- tetragonal BaCu2SbAs in P4/nmm: DFT-r2SCAN states at the Fermi level per eV per atom of its element (Ba 5d) 0.19, states at the Fermi level per eV per atom of its element (Cu 3d) 0.20, states at the Fermi level per eV per atom of its element (Sb 5s) 0.013, states at the Fermi level per eV per atom of its element (Sb 5p) 0.64, states at the Fermi level per eV per atom of its element (As 4s) 0.041, states at the Fermi level per eV per atom of its element (As 4p) 0.50
- orthorhombic gallium ferrite in Pna21, (011) facet: r²SCAN+U (remark: may be polar) surface energy 1.20 J/m²
- rhombohedral lanthanum gallium chloride (La7GaCl12) in R-3: r²SCAN+rVV10 energy of formation -2.33 eV per atom
- Ce5Am3N8 in R-3m: DFT-HSE06 computed band gap 0.00 eV
- SrHfS3 in Pmc21: DFT-r2SCAN energy above hull 62 meV/atom, cohesive energy 5.44 eV/atom, density 5.10 g/cm³, formation energy with spin-orbit coupling -2.034 eV/atom
- CoPS3 in C2/m: BEEF-vdW energy of formation -0.21 eV per atom
- monoclinic BaCaVO(PO4)2 in P21/c, temp. 600 K: r²SCAN+U frequency below which heat is carried (50%) 51 cm-1, frequency below which heat is carried (90%) 355 cm-1
- orthorhombic Fe-Pd-Pt compound Fe2Pd3Pt2 in Cmmm: DFT-r2SCAN net moment 0.00 μB per atom
- TbNi(SO4)(OH)3 in Pnma: r²SCAN+U (remark: 4f levels left out) energy above hull 0.0 meV/atom, density 4.65 g/cm³, net moment without 4f moments 0.00 μB per formula unit
- tetragonal strontium zinc germanide (SrZn4Ge3) in P4/mmm: DFT-r2SCAN energy of formation -0.24 eV per atom
- Nb3Ga on 4H-SiC (0001): r²SCAN with HSE06 band edges (remark: this method failed its lab check) electron barrier 1.05 eV, hole barrier 2.08 eV
- tetragonal ThOTe (thorium oxytelluride) in P4/nmm, temperature: 600, bands: hse06, carriers: holes, doping: 19: AMSET without the carriers' screening of phonons (r²SCAN's bands fitted to HSE06's, with spin-orbit coupling) mobility of holes at 600 K by AMSET 40 cm²/(V s), mobility of holes at 600 K by AMSET along the second-best axis 52 cm²/(V s), share of polar phonons in the pure crystal's scattering of holes at 600 K 99 %, rate at which polar phonons scatter holes in the pure crystal at 600 K 130.2 per ps, mobility with 10¹⁹ holes per cm³ at 600 K by AMSET 35 cm²/(V s), conductivity with 10¹⁹ holes per cm³ at 600 K by AMSET 56 S/cm
- YRhSi in Pnma: isotropic Eliashberg theory in r²SCAN superconducting temperature by isotropic Eliashberg theory in r2SCAN, with any correction for spin-orbit coupling 0.3 K
- tetragonal potassium borohydride, (001) facet, d_slab = 13.0 Å: DFT-HSE06 surface electron affinity 0.64 eV
- orthorhombic Ca4SbNTe in Cmcm: r²SCAN+rVV10 energy of formation -1.48 eV per atom
- monoclinic rubidium actinium uranium selenide (Rb2Ac2USe6) in C2/m: r²SCAN+rVV10 volume 37.2 Å³ per atom